First-principles data

Ba6Ag5Bi (Immm) by r²SCAN → ħω_p 2.48 eV, Fermi velocity v<sub>F</sub> (rms) 3.27 ×10⁵ m/s, ρλ 28.5 ×10⁻¹⁶ Ω m², min. plasma freq. 2.14 eV, maximum plasma frequency 2.68 eV, resistivity × MFP along the best axis 23.6 ×10⁻¹⁶ Ω m²
hexagonal HfCoGe (No. 190), substitutional Mn impurity at the Co site (next to 6 Ge and 3 Hf), 1 in 12 by PBEsol → unit-cell parameter a 6.728 angstrom, unit cell dimension c 6.751 angstrom, ⟨d⟩ from the doped site to its 9 NNs 2.542 angstrom, relative change in mean atomic volume 0.310 %
hexagonal Ca<sub>3</sub>SbBO<sub>3</sub> (No. 194), substitutional Be impurity at the B site by r2SCAN with HSE06 band edges (remark: further charges may be stable) → (-/0) charge transition level above the VBM 0.47 eV, (-/0) charge transition level below the CBM 2.42 eV
tetragonal WCo<sub>4</sub>Al<sub>3</sub> (No. 139) by PBEsol (remark: without LO-TO splitting) → maximum zone-center phonon frequency (no LO-TO splitting) 387 cm-1
Mn2P4O13 (C2221) by r2SCAN+U → theoretical density 3.27 g/cm^3
tetragonal YCoGe (No. 129), double counting: fixed, kelvin: 600 by r2SCAN+DMFT at 600 K with a fixed double counting → DMFT magnetic-ion character of the band-edge states (lesser of the two edge values, 0 if there is no gap or a broad band defines it) 0.00 %
hexagonal Ba<sub>3</sub>SrTa<sub>2</sub>O<sub>9</sub> (No. 194) by r²SCAN → theoretical density 6.70 g/cm^3
orthorhombic Ba<sub>3</sub>In<sub>2</sub>Ge<sub>2</sub> (No. 71) by r²SCAN → L* 72, a* value -1, CIELAB b* -2, metric chroma C*<sub>ab</sub> 2